DFT results

KSrCrF6 (P-31c)
functional: r2SCAN+U
size of the Sr NMR quadrupolar coupling C_Q: 63.9 MHz
highest nuclear quadrupole resonance frequency of strontium: 10.7 MHz
principal component of the electric field gradient at the chromium site: 0.49 ×10²¹ V/m²
EFG asymmetry (Cr): 0.00
size of the Cr NMR quadrupolar coupling C_Q: 1.79 MHz
highest nuclear quadrupole resonance frequency of chromium: 0.897 MHz

Ca2Pt7AlP3 (I-4m2)
functional: r²SCAN
reflectivity at 450 nm: 49 %
reflectivity at 550 nm: 52 %
reflectivity at 633 nm: 56 %
reflectivity at 650 nm: 56 %

SrAg4Sn (F-43m)
functional: r²SCAN
4d-projected electron count per Ag site in the occupied bands: 9.9
normalized first moment of the occupied Ag 4d projected density of states about the VBM: -4.79 eV
5s-projected electron count per Sn site in the occupied bands: 1.7
normalized first moment of the occupied Sn 5s projected density of states about the VBM: -6.96 eV
5p-projected electron count per Sn site in the occupied bands: 3.5
normalized first moment of the occupied Sn 5p projected density of states about the VBM: -2.03 eV

TbBi2O4Br (P4/mmm), point defect V_O, in the growth limit that most favours this defect
functional: r2SCAN with HSE06 band edges
remark: further charges may be stable
defect formation energy at mid-gap: -0.57 eV

CsFe(CO3)2 (R-3)
functional: r2SCAN+U shifted to the HSE06 gap
n(E ⊥ c) at 589 nm: 1.86
refractive index along the c axis at 589 nm: 1.63

Heusler Ru2MnGe
functional: r²SCAN
D(E_F): 0.52 per eV per atom

ScHf2Ru4Al (R-3m)
functional: r²SCAN
volume-normalized absorption cross section of a small nanosphere in water (400–700 nm): 10 μm²/μm³
volume-normalized absorption cross section of a small nanosphere in water (700–1350 nm): 8.0 μm²/μm³

Mg4IrCu2 (R-3m)
functional: r²SCAN
reflectivity at 450 nm: 66 %
reflectivity at 550 nm: 64 %
reflectivity at 633 nm: 56 %
reflectivity at 650 nm: 56 %

PuMg3Rh4 (P4/mmm)
functional: r²SCAN
average volume per atom: 16.1 Å³/atom

Mg3Rh2Pt (Cmmm)
functional: r²SCAN
Rh-4d N(E_F) per eV per Rh atom: 0.54
Pt-5d N(E_F) per eV per Pt atom: 0.29

CuMg2InSe4 (I-42m)
functional: r²SCAN
ε_elec from r2SCAN: 6.38

La6ON5 (C2/m)
functional: r²SCAN
Drude plasma frequency: 3.21 eV
Fermi velocity v_F (rms): 6.50 ×10⁵ m/s
ρλ: 31.6 ×10⁻¹⁶ Ω m²
lowest free-carrier plasma energy: 3.07 eV
largest intraband plasma frequency: 3.41 eV
resistivity–mean free path product along the best axis: 28.7 ×10⁻¹⁶ Ω m²